## CrOCl (Pmmn, #59)
r²SCAN with spin–orbit coupling results
orbital moments (spins along b, Cr): -0.022 μB

## AgFe₄Hf (F4̄3m, #216)
r²SCAN with spin–orbit coupling results
orbital moments (spins along a, Hf): -0.042 μB
orbital moments (spins along a, Fe): 0.042 μB
orbital moments (spins along a, Ag): -0.012 μB

## Pt₃MnSe₈ (R3̄m, #166)
r²SCAN with spin–orbit coupling results
orbital moments (spins along a, Mn): 0.025 μB

## CoV₅ (Cmmm, #65)
r²SCAN with spin–orbit coupling results
orbital moments (spins along b, Co): 0.040 μB
orbital moments (spins along a, Co): 0.038 μB